Ca₅VO₆ (C2/m), +2% [010] uniaxial strain; HSE06 hybrid DFT (remark: not the ground state); maximum local spin moment 2.463 μB; ΔE vs. the undeformed cell 3.160 meV/atom; σ_uniaxial (tensile > 0) 3.849 GPa
K₂CoSe₂ (Ibam); r2SCAN+rVV10; effective electron mass in the c direction 5.8 m_e; conduction-band effective mass along a 46 m_e; me*[010] 47 m_e